First-principles data

r²SCAN gives tetragonal W4Si3 (P4mm) a unit cell volume of 199.9 Å³ and a number of atoms in the cell of 14. PBE gives rhombohedral AuAsO2 (R-3m) a unit cell volume (hexagonal axes) of 178.9 Å³ and a number of atoms in the cell of 12. r²SCAN predicts that monoclinic Zn2Cs2STe2 (C2/m) has a unit cell volume of 479.6 Å³ and a number of formula units Z of 2. r²SCAN predicts that Al2BP3 (P3m1) has a unit cell volume of 105.4 Å³ and a number of formula units Z of 1. PBEsol predicts that rhombohedral PbAl2SrO6 (R32) has a unit cell volume (hexagonal axes, Z = 3) of 320.8 Å³. SevenNet-l3i5 (machine-learned potential) gives TaVMn (Imma) a unit cell volume of 171.3 Å³ and a number of formula units Z of 4. SCAN predicts that orthorhombic Mn2ThSiC (Cmcm) has a unit cell volume of 309.6 Å³, a number of atoms in the cell of 20 and a volume per atom of 15.48 Å³. r²SCAN gives tetragonal NiBa3Te4 (I-4m2) a unit cell volume of 3601 Å³ and a number of formula units Z of 12. PBE predicts that monoclinic Al3Sc2YN6 (C2/m) has a unit cell volume (24 atoms) of 275.1 Å³. r²SCAN gives tetragonal CaThAs2O8 (I-4m2) a unit cell volume of 335.0 Å³, a number of atoms in the cell of 24 and a volume per atom of 13.96 Å³. HSE06 predicts that triclinic InSb3O6 (P-1) has a unit cell volume (Z = 2) of 402.4 Å³. HSE06 gives Ag2GeBr4 (Cm) a unit cell volume of 408.7 Å³ and a number of formula units Z of 2. WC gives ZrNbMo (P3m1) a unit cell volume of 53.86 Å³ and a number of formula units Z of 1. rev-vdW-DF2 gives trigonal MoSnS4 (P-3m1) a unit cell volume (6 atoms) of 120.9 Å³ and a volume per atom of 20.15 Å³. MS1 gives rhombohedral Zn5Se2Te3 (R3m) a unit cell volume (hexagonal axes) of 786.8 Å³, a number of formula units Z of 3 and a volume per atom of 26.23 Å³. PBEsol gives Hf3Si3N8 (P-6) a unit cell volume of 187.2 Å³ and a number of atoms in the cell of 14. LDA predicts that orthorhombic InLaSe2 (Amm2) has a unit cell volume of 198.3 Å³ and a number of formula units Z of 2. HSE06+D3 predicts that triclinic C12As4N12BrF31 (P1) has a unit cell volume (Z = 1) of 835.2 Å³ and a volume per atom of 13.92 Å³. MACE-MPA-0 (machine-learned potential) gives tetragonal ZnNiTi2 (P4/mmm) a unit cell volume (4 atoms) of 58.26 Å³. MACE-MPA-0 (machine-learned potential) gives NaCdCl3 (R-3) a unit cell volume (hexagonal axes, 30 atoms) of 776.6 Å³. PBEsol gives monoclinic Cd2C3 (C2/m) a unit cell volume (Z = 2) of 147.5 Å³. PET-OMAD-S (machine-learned potential) predicts that hexagonal RuScP (P-62m) has a unit cell volume of 130.9 Å³, a number of atoms in the cell of 9 and a volume per atom of 14.54 Å³. PET-OMat-S (machine-learned potential) predicts that TaSbO5 (I4mm) has a unit cell volume (Z = 2) of 264.3 Å³ and a volume per atom of 18.88 Å³. r²SCAN predicts that tetragonal Bi3Sc4SbSe4 (I4mm) has a unit cell volume of 609.2 Å³ and a number of atoms in the cell of 24. MACE-MPA-0 (machine-learned potential) predicts that cubic Zn4Se5O3 (P-43m) has a unit cell volume (Z = 1) of 207.7 Å³ and a volume per atom of 17.31 Å³. SG4 gives SrBe2N2 (I4/mcm) a unit cell volume of 233.1 Å³ and a number of atoms in the cell of 20. MACE-MPA-0 (machine-learned potential) gives MgCd3OTe3 (Pm) a unit cell volume of 237.8 Å³ and a number of atoms in the cell of 8. HSE06 gives orthorhombic Rh3Ru2OsBa3P6 (F222) a unit cell volume of 1182 Å³, a number of atoms in the cell of 60 and a volume per atom of 19.71 Å³. r²SCAN predicts that rhombohedral Pt4Th3 (R-3) has a unit cell volume (hexagonal axes) of 954.7 Å³ and a number of atoms in the cell of 42. PBEsol predicts that triclinic RhCrV2Ta2 (P-1) has a unit cell volume of 172.9 Å³ and a number of atoms in the cell of 12. PBE gives Li2MnCoAs2 (P-4m2) (remark: doubtful) a unit cell volume of 90.28 Å³, a number of formula units Z of 1 and a volume per atom of 15.05 Å³. r²SCAN+D4 predicts that cubic CdTe has a unit cell volume of 278.7 Å³, a number of atoms in the cell of 8 and a volume per atom of 34.84 Å³.